First-principles data

When ZrMnPt6 (space group P4/mmm, tetragonal) is calculated with r²SCAN, the calculated bandgap energy is 0.00 eV.

When Sc5BiSe4 (space group Immm, orthorhombic) (+1% biaxial strain parallel to (001), zero out-of-plane strain) is calculated with r²SCAN, the calculated bandgap energy is 0.00 eV.